According to r2SCAN meta-GGA, tetragonal BaPt2S3 (100) (P4_12_12, No. 92) (terminated by Pt over S) has a work function φ of 4.5 eV.
According to r2SCAN meta-GGA, the (001) surface of LaCoIn5 (P4/mmm) (ending in 2 In over Co) has a work function φ of 4.2 eV.
According to r2SCAN meta-GGA, MoSi2-type Hf2Cu (101) (I4/mmm, No. 139) (terminated by half a layer of Cu over Hf) has a work function φ of 3.8 eV.
According to r2SCAN meta-GGA, A15 Zr3Hg (221) has a work function φ of 3.6 eV.
At the r2SCAN meta-GGA level, monoclinic Li5MgHf18N24 (010) (Cm, No. 8) shows a work function φ of 2.3 eV.
At the r2SCAN meta-GGA level, orthorhombic LaNiIn4 (010) (Cmcm, No. 63) (terminated by half a layer of In over In) shows a work function φ of 4.0 eV.
According to r2SCAN meta-GGA, 2H-CaGe2 (0001) (terminated by half a layer of Ca over Ge) has a work function φ of 2.5 eV.
According to r2SCAN meta-GGA, tetragonal Ag3Cu7 (101) (P4/mmm, No. 123) (11.2 Å film) has a work function φ of 4.3 eV.
According to r2SCAN meta-GGA, monoclinic Sr3Zn4Al2 (001) (C2/m, No. 12) has a work function φ of 2.5 eV.
At the r2SCAN meta-GGA level, orthorhombic Zr4CN (101) (Imma, No. 74) (terminated by 4 Zr over CN2) shows a work function φ of 3.9 eV.
According to r2SCAN meta-GGA, orthorhombic CaMg2Ga (001) (Cmcm, No. 63) (terminated by Mg over CaGa) has a work function φ of 3.2 eV.
According to r2SCAN meta-GGA, cubic Cu2MnSn (110) (Fm-3m, No. 225) has a work function φ of 4.5 eV.
At the r2SCAN meta-GGA level, the (110) surface of Ca13Al14 (C2/m) (ending in Ca over Ca and Ca) shows a work function φ of 2.5 eV.
At the r2SCAN meta-GGA level, hexagonal Zr2Co12P7 (11-20) (P-6, No. 174) (terminated by Co over ZrP (out of Zr2P), Co, CoP and CoP) shows a work function φ of 4.1 eV.
At the DFT (PBEsol) level, a (101) film of AuCu8 (about 10 Å thick ({311} on the underlying cubic axes), with Pd for the outermost Cu) shows a work function φ of 4.8 eV.
At the r2SCAN meta-GGA level, monoclinic NbCrTe5 (010) (P2_1/m, No. 11) (9.6 Å film) shows a work function φ of 5.0 eV.